compound & symmetry & functional & remark & result \\
\hline
Pb₅SSeTe₃ & R3m, No. 160 & DFT-HSE06 & - & unit cell volume (hexagonal axes) 1264 Å³; number of formula units Z 3 \\
SnSi$_5$ & P3m1 & PBE+rVV10L & - & unit cell volume (Z = 1) 135.6 Å³ \\
LaRh4Hg & F-43m & DFT-PBEsol & - & unit cell volume (Z = 4) 418.2 Å³; volume per atom 17.42 Å³ \\
HfRhGe$_2$ & Pbam & DFT-r2SCAN & - & unit cell volume (Z = 12) 777.6 Å³ \\
NiAs-type AlAs & P6$_3$/mmc & DFT-PBEsol & - & unit cell volume (4 atoms) 72.27 Å³ \\
HfSn2S4Se2 & Cm & PET-MAD-S 1.6+D3(BJ) (machine-learned potential) & - & unit cell volume 431.8 Å³; number of formula units Z 2 \\
zinc-blende ZnS & F-43m & DFT-PBEsol & - & unit cell volume (8 atoms) 153.9 Å³ \\
Ti$_2$Si$_3$C$_5$ & P3m1 & r2SCAN-L & - & unit cell volume 114.2 Å³; number of atoms in the cell 10 \\
RbLiHfTe$_3$ & Pnma & DFT-r2SCAN & - & unit cell volume (24 atoms) 800.6 Å³; volume per atom 33.36 Å³ \\
NaAu$_2$Zn$_3$ & P6/mmm & DFT-r2SCAN & - & unit cell volume (6 atoms) 108.5 Å³ \\
Co$_4$GaAlSn$_2$ & Pmmm & PET-OMat-S (machine-learned potential) & - & unit cell volume 110.4 Å³; number of atoms in the cell 8 \\
SrMgF$_4$ & Cmc2$_1$ & DFT-r2SCAN & - & unit cell volume 318.5 Å³; number of formula units Z 4 \\
L12 NbCo$_3$ & - & DFT-PBE & - & unit cell volume 48.04 Å³; number of formula units Z 1; volume per atom 12.01 Å³ \\
HfTiCrIr & I4/mmm & AM05 & - & unit cell volume (Z = 4) 241.1 Å³ \\
Sr$_2$LaNpP$_4$ & P2/m & r2SCAN+rVV10 & - & unit cell volume 214.9 Å³; number of formula units Z 1 \\
KScO$_2$ & P6$_3$/mmc & DFT-r2SCAN & - & unit cell volume (8 atoms) 109.8 Å³ \\
TaTiRu4Rh2 & P4/mmm & DFT (LDA) & - & unit cell volume 110.2 Å³; number of atoms in the cell 8 \\
IrFe$_3$Ru$_5$ & Imm2 & DFT-r2SCAN & doubtful & unit cell volume (18 atoms) 236.8 Å³; volume per atom 13.15 Å³ \\
Cd$_5$ZnO$_6$ & C2/m & revPBE & - & unit cell volume (Z = 2) 320.9 Å³; volume per atom 13.37 Å³ \\
Cs2Rb2ZnBi2 & R-3m & PET-MAD-S 1.6 (machine-learned potential) & - & unit cell volume (hexagonal axes, Z = 3) 1125 Å³ \\
cubic Laves phase LaAl2 & Fd-3m & r2SCAN, at 300 K with vibrations & - & unit cell volume 544.6 Å³; number of formula units Z 8 \\
rutile-type ZrO$_2$ & - & MACE-MPA-0 (machine-learned potential) & - & unit cell volume (6 atoms) 79.98 Å³ \\
B2 AlRu & Pm-3m & DFT (LDA) & - & unit cell volume 25.82 Å³; number of formula units Z 1 \\
Fr$_2$Na$_3$LiP$_2$ & Pm & DFT-HSE06 & - & unit cell volume 249.1 Å³; number of formula units Z 1 \\